Calculated properties

## Cr3C2 [P4/mbm]
DFT-LDA results
computed band-gap energy: 0.0 eV
expt.: Cr3C2 (Pnma): band gap = 0 eV (metallic, no gap)

## orthorhombic ZnSb [Pbca, No. 61], r2SCAN-optimized structure
HSE results
computed band-gap energy: 0.6 eV
expt.: band gap = 0.48 eV (single crystal, 3e+17 carriers per cm³, 298 K, indirect, p-type, approximate, optical absorption edge)

## W8Pd [I4/mmm]
HSE results
computed band-gap energy: 0.0 eV

## Pr3Ga3Ge2O10S3 [P-62c, No. 190]
r²SCAN results
remark: 4f levels left out
computed band-gap energy: 3.7 eV

## La4Tc3O12 [R-3, No. 148]
HSE results
computed band-gap energy: 3.0 eV

## Pt3HfS8 [P-3m1]
r2SCAN+rVV10 results
computed band-gap energy: 1.1 eV

## Ag2AuVS4 [I-42m, No. 121]
HSE results
computed band-gap energy: 0.4 eV

## Ba2SrZr3O9 [P3m1, No. 156]
DSH results
computed band-gap energy: 6.0 eV

## Ti2Cd [Fmmm]
PBEsol+DMFT results
computed band-gap energy: 0.0 eV

## Ba3WO5Cl2 [Cmcm, No. 63]
r²SCAN results
computed band-gap energy: 4.1 eV

## Ta4NiIr7 [C2/m, No. 12], biaxially strained by +1% in the (001) plane
r2SCAN+rVV10+SOC results
computed band-gap energy: 0.0 eV

## Mg4ZrN3 [R-3m, No. 166]
r²SCAN results
computed band-gap energy: 0.0 eV

## CaV2(PO4)3 [C2]
r2SCAN+U results
computed band-gap energy: 0.5 eV

## Cr2FeNi3 [P4/mmm]
r²SCAN results
computed band-gap energy: 0.0 eV

## BaCaSn [Pnma], (001) surface, 4.8 Å film
HSE03 results
computed band-gap energy: 0.6 eV

## CrMnNi6 [P4/mmm, No. 123]
r²SCAN results
computed band-gap energy: 0.0 eV